Simulation summary

| formula | symmetry | system | functional | AMSET thermopower at 600 K for 10¹⁹ cm⁻³ hole doping [uV/K] | (S²σ)_max for hole doping (AMSET, T = 600 K) [μW/(cm K²)] | AMSET best-axis power factor S²σ at optimal hole doping at 600 K [μW/(cm K²)] | best-to-worst-axis S²σ ratio at 600 K from AMSET, at the hole concentration that maximises the best-axis S²σ | figure of merit zT at 600 K and optimal hole doping, using an assumed value of κ_l |
|---|---|---|---|---|---|---|---|---|
| rhombohedral Cu3Au3Ta2Te8 | R3m | temperature: 600, bands: hse06, carriers: holes, doping: 19 | AMSET without the carriers' screening of phonons (r2SCAN's bands fitted to HSE06's, with spin-orbit coupling) | 353 | 29.1 | 31.0 | 1.2 | 1.11 |